{"compound": "BaSnS3", "space_group": "C2/c", "method": "r²SCAN+rVV10", "remark": "elastically unstable", "ρ [g/cc]": 4.57, "expt.": "BaSnS3 (monoclinic): density = 4.14 g/cm³ (experimental)"}
{"compound": "tetragonal Cs2MgH4", "space_group": "No. 139", "system": "-1.6% uniaxial deformation along [100]", "method": "HSE06", "theoretical band gap [eV]": 3.95}
{"compound": "tetragonal CaCuZnGe2", "space_group": "No. 119", "method": "r²SCAN", "volume [Å^3/atom]": 18.0}
{"compound": "La4CuO7", "space_group": "C2/m", "system": "(20-1) surface, ending in O over La, from the bulk band edges", "method": "HSE06", "surface ionization energy [eV]": 5.17}
{"compound": "orthorhombic ordered Hg0.5Cd0.5Te", "space_group": "No. 62", "method": "HSE06", "theoretical band gap [eV]": 1.18}
{"compound": "Mg2AuGa", "space_group": "P4/mmm", "method": "r²SCAN", "theoretical band gap with SOC [eV]": 0.00}
{"compound": "orthorhombic Na2ZnS2", "space_group": "No. 72", "system": "neutral Zn vacancy (V_Zn), Zn-rich regime", "method": "r²SCAN", "net magnetic moment change Δμ [μ_B]": 0.0}
{"compound": "AgIn5Te8", "space_group": "P-42m", "system": "(101) surface, ending in 2 Te over 2 In", "method": "r²SCAN+rVV10", "surface energy [J/m²]": 0.50}